Computed values

compound  symmetry  method  result
ScCuZnAl  F-43m, cubic  HSE06  cell volume V 249.8 Å³; number of atoms in the cell 16; volume per atom 15.61 Å³
SiO2  P6222  PBE  cell volume V 128.1 Å³; number of atoms in the cell 9
Sn2Si3  R3m, rhombohedral  r2SCAN  cell volume V (hexagonal axes) 771.6 Å³; number of atoms in the cell 30
NiH (nickel monohydride)  Fm-3m, cubic  PBEsol  cell volume V (Z = 4) 49.45 Å³
TlHgCl3  Pnma, orthorhombic  PBEsol  cell volume V (20 atoms) 544.2 Å³
TaNbSn  I4mm, tetragonal  r2SCAN  cell volume V 114.3 Å³; number of formula units Z 2
LaAuO2  R-3m  LDA  cell volume V (hexagonal axes) 223.0 Å³; number of atoms in the cell 12
SrAgNiAs2  I-4m2, tetragonal  PBE  cell volume V (10 atoms) 204.6 Å³